LiAg₂VS₄ in I4̄2m, No. 121
functional: r2SCAN
formation enthalpy: -0.74 eV/atom

Cs₂AgLuBr₆ in Fm3̄m, No. 225
functional: r2SCAN+rVV10
EFG tensor eigenvalue Vzz for Cs: 0.00 ×10²¹ V/m²
EFG tensor eigenvalue Vzz for Ag: 0.00 ×10²¹ V/m²
EFG tensor eigenvalue Vzz for Lu: 0.00 ×10²¹ V/m²
EFG tensor eigenvalue Vzz for Br: 15.0 ×10²¹ V/m²
Br-site field-gradient asymmetry parameter: 0.00
absolute value of eQV_zz/h at the bromine nucleus: 112 MHz

FeNiSe in P-3m1, on the lattice of FeNiTe
functional: SOGGA
remark: doubtful: a control may not isolate what it is meant to, or may not be quite as described
spin-orbit-induced magnetic anisotropy energy (positive for an easy axis): 0.018 meV/atom
magnetocrystalline anisotropy energy density (positive for an easy axis): 0.165 MJ/m³

Ti₃MnRh₂Ga₃ in P6̄2m, No. 189
functional: r2SCAN
incompressibility: 172 GPa

Gd₂B₄O₉(1 0 0) surface in P1̄, No. 2, top layer O, then a half layer of B, O, Gd, O and 3 O, from the bulk band edges
functional: r2SCAN
VBM depth below vacuum: 6.51 eV

MnGa2MoO6 in C2/c, at 300 K
functional: r2SCAN+U
a-axis lattice thermal conductivity: 9.0 W/m·K
lattice thermal conductivity κl in the b direction: 9.6 W/m·K
κL along c: 13 W/m·K

BaY₂O₄ in Pnma, No. 62, vacant Y site (VY), 4c site (0.07, 0.25, 0.39), most favorable growth conditions for this defect
functional: r2SCAN with HSE06 band edges
remark: further charges may be stable
defect formation enthalpy with the Fermi energy at midgap: 1.46 eV

In2C3N6 in C2/m, +3% uniaxial strain along [100]
functional: PBEsol
average volume per atom: 11.6 A^3/atom

Cu₃RuF₈ in C2, No. 5
functional: r2SCAN
saturation magnetisation μ_0M_s: 0.22 T
degree of spin polarisation at the Fermi energy: -100 %

Be₄SiN₄ in P4̄3m, No. 215
functional: r2SCAN
formation enthalpy: -1.17 eV/atom

B2 GdAg
functional: r2SCAN
magnetic moment per atom: 0.00 Bohr magnetons per atom

PtTeS/PtTeSe vdW heterojunction
functional: r2SCAN+rVV10
interlayer adhesion energy: 15.6 meV/Å^2
vertical distance between the layers: 3.20 Å
interface dipole Δ: 0.201 eV

Na₃Ti₂CoO₆ in C2/m, No. 12
functional: r2SCAN
formation enthalpy: -2.52 eV/atom

Sn in Cmcm, No. 63
functional: PBEsol
incompressibility: 36 GPa
lab value: Sn (I41/amd): bulk modulus = 52.9 GPa

NbCu₆Al₅ in Cmmm, No. 65
functional: PET-MAD-S 1.6 (machine-learned potential)
remark: doubtful: it relaxed to a cell whose proportions differ from the given one's by over 8%
Voigt–Reuss–Hill shear modulus: 38.52 GPa
Young's modulus E in the Hill approximation: 104.3 GPa
Poisson's ratio (Voigt–Reuss–Hill average): 0.353
isotropic aggregate VP: 5.196 km s⁻¹
speed of sound (shear waves, polycrystal): 2.475 km s⁻¹
elastic-constant Debye temperature TD: 348.9 K

V₄O₃F₅ in Cm, No. 8
functional: HSE06
calculated smallest direct gap: 1.10 eV

GaB₃N₄ in Pm, No. 6
functional: PBEsol
formation enthalpy: -0.82 eV/atom

tetragonal MgF₂(101)/orthorhombic BaCO₃(100) heterostructure
functional: r2SCAN+rVV10 with HSE06 band edges
valence band offset ΔEv (positive if lower in the substrate): -2.73 eV
conduction band offset ΔEc (positive if lower in the substrate): 0.64 eV

Sm2O3 in C2/m
functional: r2SCAN
B/G: 2.39
vl: 5.37 km s⁻¹
transverse sound velocity: 2.78 km s⁻¹
average sound speed v_avg: 3.11 km s⁻¹
Debye temp.: 376 K
minimum lattice thermal conductivity κ_min: 1.0 W/m·K
lab value: Sm2O3 (phase not stated): Debye temperature = 426 K

Hg₂CdS₃(1 1 0) surface in Cmc2₁, No. 36, top layer HgCdS₂, then HgCdS₂, from the bulk band edges
functional: HSE06
surface electron affinity: 5.07 eV

Sc₅Ni in C2/m, No. 12, P = 8 GPa
functional: LDA
average volume per atom: 17.8 A^3/atom

CsAlTe₂ in C2/c, No. 15, temperature: 300
functional: Boltzmann equation in r2SCAN+rVV10
r2SCAN BTE lattice thermal conductivity at 300 K, averaged over x, y and z: 0.52 W/m·K
minimum principal component of κph(300 K) from the BTE at the r²SCAN level: 0.28 W/m·K
κL anisotropy (max/min) at 300 K from the r²SCAN phonon BTE: 2.33
mode-averaged phonon linewidth normalized by frequency at 300 K in r2SCAN with van der Waals corrections: 3.0 %
off-diagonal share of the phonon thermal conductivity at 300 K (r2SCAN including dispersion interactions): 26 %

Ba₃Zn₂Sn₃ in Cmcm, No. 63
functional: r2SCAN
solar absorptance αs (opaque): 47 %
daylight transmittance of a 10 nm film: 18 %
width of the hyperbolic frequency range: 0.00 eV
average imaginary part of the interband relative permittivity (800–2500 nm): 17

WPtRh in P4/nmm, No. 129
functional: r2SCAN
electronic DOS in a window of about ±0.2 eV centered on the Fermi energy: 1.039 states/eV per atom